{"formula": "PdAg3PtNb", "sg": "C2/m", "xc": "SevenNet-0 (machine-learned potential)", "polycrystalline shear wave velocity [km s⁻¹]": 1.688, "Debye temperature (elastic) [K]": 221.7}
{"formula": "In5AlAs6", "sg": "P-31m", "xc": "PET-OMAD-S (machine-learned potential)", "polycrystalline shear wave velocity [km s⁻¹]": 1.573, "Debye temperature (elastic) [K]": 188.1}
{"formula": "Ta4RuFe3", "sg": "P4/mmm", "xc": "DFT-r2SCAN", "polycrystalline shear wave velocity [km s⁻¹]": 2.404, "Debye temperature (elastic) [K]": 327.4}